First-principles data

formula; symmetry; case; theory; remark; result
W₃As₂O₁₂; P2₁/c; -; HSE06; -; formation energy -1.73 eV/atom
CuAsS₂; Pnma; -; r2SCAN+rVV10 shifted to the HSE06 gap; -; "refractive index at long wavelengths 3.38; electronic permittivity 11.4; refractive index at 589 nm 3.82; birefringence at long wavelengths 0.229; birefringence at 589 nm 0.400; onset of direct absorption at 1 per μm 1.20 eV"
TiTaCo₂Si₂; Amm2; (010) in-plane biaxial strain of -3.6%, no out-of-plane cell relaxation; PBEsol; without LO-TO splitting; highest zone-center phonon frequency 480 cm-1
Ca₂Li₃; P3̄m1; -; PET-MAD-S 1.6 (machine-learned potential); -; bulk modulus 14 GPa
LaRh₃B₂; P6/mmm; (101̄1) facet, B-terminated, with LaRh₂ beneath; r2SCAN; -; work function 3.14 eV
Ir4Cd4AlB; C2/m; on the lattice of Ir4In4AlB; HSE06; -; density of states within about 0.2 eV of the Fermi level 0.260 states/eV per atom
CsTbZnSe₃; Cmcm; Zr_Tb center; r2SCAN+rVV10 with HSE06 band edges; -; "unpaired electrons outside 4f shells (charge +1) 0.00; unpaired electrons outside 4f shells (charge 0) 1; unpaired electrons outside 4f shells (charge -1) 2"
La2Pt3Ge; Pmm2; (111) surface, ending in half a plane of Pt over PtGe; r2SCAN; -; work function 3.87 eV
AgScCr₂O₈·2H₂O; P1̄; holes; HSE06 + spin-orbit coupling; The holes are so heavy that they may hop rather than move in bands, which the calculation assumes; "Seebeck coefficient at 300 K (doping 1e+18 per cm³) 713 μV/K; Seebeck coefficient at 300 K (doping 1e+19 per cm³) 515 μV/K; Seebeck coefficient at 300 K (doping 1e+20 per cm³) 319 μV/K; Seebeck coefficient at 300 K (doping 1e+21 per cm³) 136 μV/K"
Ga₂AsP(100) [zincblende (110)] on top of cubic La₂O₃(110); -; -; r2SCAN+rVV10 with HSE06 band edges; -; "valence offset (film less substrate) 2.66 eV; conduction offset (film less substrate) -0.49 eV"
Y₂Ag₂Se₃S; Cm; -; r2SCAN; -; "mean on site force constant (Ag) 43 N/m; mean on site force constant (Y) 104 N/m; mean on site force constant (Se) 100 N/m; mean on site force constant (S) 95 N/m"
Cu₂FeSbO₆; P1; -; HSE06; -; calculated band gap 3.02 eV
FeAuBrCl₃; P1; -; r2SCAN+U+rVV10; -; "energy above hull 120 meV/atom; density 4.59 g/cm³; formation energy with spin-orbit coupling -0.610 eV/atom"
Ba2CdZnO2Se2; P3m1; -; r2SCAN; -; "energy above hull 24 meV/atom; cohesive energy 4.09 eV/atom; density 5.49 g/cm³"
Mg₅S₄Se; I4/mmm; -; PBEsol; doubtful; mean electron effective mass 0.33 m_e
Ba4Bi2O; I4mm; at 300 K; r2SCAN+rVV10; -; "lattice thermal conductivity within one 100 nm grain (a) 1.3 W/(m K); lattice thermal conductivity within one 100 nm grain (b) 1.3 W/(m K); lattice thermal conductivity within one 100 nm grain (c) 0.54 W/(m K)"